First-principles data

Crystal & Space group & System & Functional & Result \\
\hline
tetragonal LaSbTe4 & P4mm & - & PET-MAD, harmonic (on a structure that the potential relaxed and DFT didn't) & lowest Γ-point optical phonon frequency from a machine-learned potential (negative if imaginary) -62 cm⁻¹; highest Γ-point phonon frequency without LO-TO splitting (machine-learning potential) 167 cm⁻¹; MLIP-predicted frequency of the softest cell-doubling mode (negative for an unstable mode) -62 cm⁻¹; wavenumber of the largest imaginary mode from a machine-learned force field (written as negative, 0 if absent) -62 cm⁻¹; phonon ω_max (MLIP) 168 cm⁻¹ \\
LiMgNiH6 & F-43m & - & PET-MAD, harmonic (on a structure that the potential relaxed and DFT didn't) & lowest Γ-point optical phonon frequency from a machine-learned potential (negative if imaginary) 215 cm⁻¹; highest Γ-point phonon frequency without LO-TO splitting (machine-learning potential) 1818 cm⁻¹; MLIP-predicted frequency of the softest cell-doubling mode (negative for an unstable mode) 128 cm⁻¹; wavenumber of the largest imaginary mode from a machine-learned force field (written as negative, 0 if absent) 0 cm⁻¹; phonon ω_max (MLIP) 1818 cm⁻¹; first moment of the normalised phonon DOS from a machine-learned potential 801 cm⁻¹ \\
monoclinic Ta2Co3NiH (tantalum cobalt nickel hydride) & Cm & element: H & a learned potential, harmonic, on a structure that the potential relaxed and DFT didn't & lowest Γ-point optical phonon frequency from a machine-learned potential (negative if imaginary) 34 cm⁻¹; highest Γ-point phonon frequency without LO-TO splitting (machine-learning potential) 1358 cm⁻¹; MLIP-predicted frequency of the softest cell-doubling mode (negative for an unstable mode) 45 cm⁻¹; wavenumber of the largest imaginary mode from a machine-learned force field (written as negative, 0 if absent) 0 cm⁻¹; phonon ω_max (MLIP) 1358 cm⁻¹; first moment of the normalised phonon DOS from a machine-learned potential 331 cm⁻¹ \\
orthorhombic RbLi2Br3 (rubidium lithium bromide) & Cmc21 & - & PET-MAD, harmonic (on a structure that the potential relaxed and DFT didn't) & lowest Γ-point optical phonon frequency from a machine-learned potential (negative if imaginary) 16 cm⁻¹; highest Γ-point phonon frequency without LO-TO splitting (machine-learning potential) 353 cm⁻¹; MLIP-predicted frequency of the softest cell-doubling mode (negative for an unstable mode) -24 cm⁻¹; wavenumber of the largest imaginary mode from a machine-learned force field (written as negative, 0 if absent) -24 cm⁻¹; phonon ω_max (MLIP) 361 cm⁻¹ \\